Calculated properties

TlPbI3 [Cmcm, no. 63] was studied in optB86b-vdW, where its unit cell volume (Z = 4) equals 816.2 Å³ and its volume per atom equals 40.81 Å³.

CoPO4 [Pca21, no. 29] was studied in r2SCAN+U, where its conventional cell volume equals 716.2 Å³ and its number of atoms in the cell equals 48.

Tl3V2Cl7 [Cmmm, no. 65] was studied in r2SCAN+U+rVV10, where its unit cell volume (Z = 2) equals 596.6 Å³.

Within r2SCAN, K2CaCd2Te4 [C2/m] is found to have a unit cell volume of 633.2 Å³, a number of formula units Z of 2 and a volume per atom of 35.18 Å³.

Within HISS, La4PdPSeS [P2/m, no. 10] is found to have a volume of the conventional unit cell (8 atoms) of 219.8 Å³.

ZnGeN2 [Ima2] was studied in r2SCAN, where its cell volume equals 215.5 Å³ and its number of atoms in the cell equals 16.

Within PBE+D3, SrIBr [P4/nmm, no. 129] is found to have a unit cell volume of 231.2 Å³ and a number of formula units Z of 2.

V3N [P6322, no. 182] was studied in MACE-MPA-0 (machine-learned potential), where its cell volume (Z = 2) equals 93.69 Å³ and its volume per atom equals 11.71 Å³.